{"compound": "SnSi2N4", "space_group": "P21/m", "method": "DFT (PBEsol)", "unit cell volume [Å³]": 172.6, "number of atoms in the cell": 14}
{"compound": "Ho3Mg3Pd3H", "space_group": "Amm2", "method": "r2SCAN meta-GGA", "cell volume V [Å³]": 383.4, "number of formula units Z": 2}
{"compound": "Ta3B4", "space_group": "Immm", "method": "r2SCAN meta-GGA", "unit cell volume (14 atoms) [Å³]": 144.2}
{"compound": "wurtzite InAs", "space_group": "P63mc", "method": "DFT (PBE)", "unit cell volume (Z = 2) [Å³]": 117.9}
{"compound": "Ba3CdO4", "space_group": "R-3c", "method": "r2SCAN meta-GGA", "volume of the unit cell (hexagonal axes) [Å³]": 937.0, "number of atoms in the cell": 48}
{"compound": "3R-GaSe", "method": "SevenNet-l3i5+D3(BJ) (machine-learned potential)", "unit-cell volume (hexagonal axes) [Å³]": 294.5, "number of atoms in the cell": 12}
{"compound": "BaO", "space_group": "P63/mmc", "method": "DFT-LDA", "cell volume [Å³]": 95.05, "number of formula units Z": 2}
{"compound": "BSe", "space_group": "P-3m1", "method": "rev-vdW-DF2", "volume of the unit cell (4 atoms) [Å³]": 65.62}
{"compound": "Zr2Ti2Fe2As3", "space_group": "Imm2", "method": "SevenNet-l3i5 (machine-learned potential)", "remark": "doubtful: it relaxed to a cell whose proportions differ from the given one's by over 8%", "unit cell volume (Z = 4) [Å³]": 569.2}
{"compound": "rock-salt CaO", "space_group": "Fm-3m", "method": "DFT (PBE)", "unit cell volume [Å³]": 112.3, "number of atoms in the cell": 8}
{"compound": "PtV2S6", "space_group": "C2/m", "method": "r²SCAN+rVV10", "volume of the unit cell (Z = 2) [Å³]": 324.2}
{"compound": "Pb2Sn2SeSTe2", "space_group": "Pmm2", "method": "DFT-LDA", "unit cell volume [Å³]": 226.7, "number of atoms in the cell": 8, "volume per atom [Å³]": 28.33}